Simulation summary

Calculations on the 119Sn Mössbauer effect in Tl<sub>2</sub>MnSnTe<sub>4</sub> [I-42m, #121] with r2SCAN+rVV10 yield a Sn Mössbauer shift δ (w.r.t. CaSnO<sub>3</sub> or SnO<sub>2</sub>) of 1.89 mm/s, a quadrupolar splitting for Sn of 0.00 mm/s, a principal EFG component V<sub>zz</sub> at the Sn site of 0.04 ×10²¹ V/m² and an asymmetry parameter η of the Sn EFG tensor of 0.00. Calculations on titanium niobate [Cm, #8] with r2SCAN shifted to the HSE06 gap yield a threshold energy for direct absorption of 1 per micrometer of 4.00 eV, a theoretical energy difference ΔE (absorption onset minus band gap) of 0.48 eV, a threshold energy for direct absorption of 10 per micrometer of 4.51 eV, an α<sub>dir</sub>(589 nm) of 0.00 per μm and a photovoltaic efficiency limit of a 0.5 μm film from direct optical transitions of 0.1 %. With HSE06, we obtain for NaCeON [R-3m, #166] a theoretical energy band gap of 2.28 eV. Calculations on manganese(II) chromite [Fd-3m, #227] (at 600 K) with r2SCAN+U yield a size of cubic forces relative to harmonic forces in per cent for classical thermal motion of 21, a percent of heat-carrying phonon scattering due to four-phonon processes of 7 and a percentage of lattice thermal conductivity from wave-like tunnelling of 4.